Within r2SCANh, CdMgS<sub>4</sub>Zn<sub>2</sub> [Pc] is found to have a formation energy of -1.14 eV/atom. Within PBEsol, MgO<sub>2</sub>Zn [Pm] is found to have a formation energy of -2.10 eV/atom. Within MACE-MPA-0 (machine-learned potential), Al<sub>2</sub>C<sub>3</sub>Zr<sub>2</sub> [C2/m] is found to have a formation energy of -0.44 eV/atom. Sr2Mg17H [C2] (no spin) was studied in r2SCAN, where its formation energy equals -0.06 eV/atom. Within PET-OMat-S+D3(BJ) (machine-learned potential), Ba3As2Bi [P-62m] is found to have a formation energy of -0.92 eV/atom. AsGa<sub>4</sub>InSb<sub>4</sub> [Imm2] was studied in r2SCAN, where its formation energy equals -0.26 eV/atom. fcc Ge (no spin) was studied in r2SCAN, where its formation energy equals 0.58 eV/atom. AgCaCu<sub>4</sub> [F-43m] was studied in PET-MAD-S 1.6 (machine-learned potential), where its formation energy equals -0.11 eV/atom.